Calculations on MnBeSi [P4/nmm, No. 129] with r²SCAN yield a formation enthalpy of -0.10 eV/atom. Calculations on BaCu2SnSe4 [Ama2] (no spin) with r²SCAN yield a formation enthalpy of -0.88 eV/atom. Calculations on ScGaN2 [R-3m] with PBEsol+SOC (remark: doubtful: it includes the strain energy of another functional's geometry) yield a formation enthalpy of -1.10 eV/atom. Calculations on FeBrF [Cmmm, No. 65] with r2SCAN+rVV10 yield a formation enthalpy of -1.46 eV/atom. Calculations on Ag3Rh [Pm-3m] with rSCAN (remark: doubtful: it includes the strain energy of another functional's geometry) yield a formation enthalpy of 0.22 eV/atom. Calculations on SrMg2FeH8 [P-3m1, No. 164] with GGA-PBE yield a formation enthalpy of -0.38 eV/atom. Calculations on TbMgIn [P-62m, No. 189] with GGA-PBE yield a formation enthalpy of -0.41 eV/atom. With r2SCAN+rVV10, we obtain for ordered K0.5Na0.5MgAs [P4mm, No. 99] a formation enthalpy of -0.80 eV/atom. Calculations on Mn2FeH2 [I4/mmm, No. 139] with r²SCAN yield a formation enthalpy of 0.06 eV/atom. With GGA-PBE, we obtain for Zr2S3 [P6322, No. 182] a formation enthalpy of -1.61 eV/atom. Calculations on cesium tetraiodomercurate [P21/m, No. 11] with GGA-PBE yield a formation enthalpy of -1.07 eV/atom. With r2SCAN+U+rVV10, we obtain for VBr3 [P63/mcm] a formation enthalpy of -1.01 eV/atom. In experiments on VBr3 (R-3), the formation enthalpy is -107 kcal/mol, or -1.16 eV/atom (298 K). With r2SCAN+rVV10, we obtain for β-tantalum oxynitride [P21/c, No. 14] a formation enthalpy of -2.24 eV/atom. With GGA-PBEsol, we obtain for thallium gallium telluride [I4/mcm, No. 140] a formation enthalpy of -0.33 eV/atom. With vdW-DF-C09, we obtain for AlPO4 [I-4] (remark: doubtful: it relaxed to a cell whose proportions differ from the given one's by over 8%) a formation enthalpy of -2.58 eV/atom. In the lab, AlPO4 (hexagonal, P3121) shows a formation enthalpy of -1734 kJ/mol, or -2.995 eV/atom (298.15 K). Calculations on BeInGaF4 [Pnma] with r²SCAN yield a formation enthalpy of -2.49 eV/atom. Calculations on CaSn2F6 [Fmm2, No. 42] with r2SCAN+rVV10 yield a formation enthalpy of -3.02 eV/atom. Calculations on ordered LiI0.25Cl0.75 [Pm-3m, No. 221] with GGA-PBE yield a formation enthalpy of -1.64 eV/atom. With r²SCAN, we obtain for BaScF5 [C2/c] a formation enthalpy of -4.24 eV/atom. With PET-OMat-S (machine-learned potential), we obtain for CdZn2S3 [I-4m2, No. 119] a formation enthalpy of -0.75 eV/atom. With PBEsol+D3(BJ), we obtain for cubic aluminum phosphide a formation enthalpy of -0.51 eV/atom. In experiments on it, the formation enthalpy is -166.5 kJ/mol (single crystal, 298 K). With r²SCAN, we obtain for MnCoRhSi [F-43m] a formation enthalpy of -0.60 eV/atom. With r²SCAN, we obtain for Na2MgIn2S5 [R3m, No. 160] a formation enthalpy of -1.19 eV/atom. With PBE+D3(BJ), we obtain for Ti3S4Te2 [P-3m1, No. 164] a formation enthalpy of -1.17 eV/atom.